DFT results

WMoC (P3m1, No. 156) by PET-OMat-S (machine-learned potential) -> unit-cell volume (3 atoms) 37.90 Å³
LiC2N2Br (C2/m, No. 12) by HSE06 -> unit-cell volume (Z = 2) 221.9 Å³
Be2Zr (P6/mmm, No. 191) by PET-MAD-S 1.6 (machine-learned potential) -> unit-cell volume (3 atoms) 41.02 Å³
LuZr3 (P-6m2, No. 187) by r²SCAN+SOC -> unit-cell volume 98.14 Å³, number of atoms in the cell 4
Zr3AlO (Cmcm, No. 63) by r²SCAN -> unit-cell volume 344.9 Å³, number of atoms in the cell 20
Au6Sn5 (C2/c) by r²SCAN -> unit-cell volume (44 atoms) 993.5 Å³, volume per atom 22.58 Å³
L12 LiAl3 by PET-OMat-S (machine-learned potential) -> unit-cell volume (4 atoms) 65.02 Å³
MgTiAuCu (F-43m, No. 216) by TM -> unit-cell volume (16 atoms) 249.0 Å³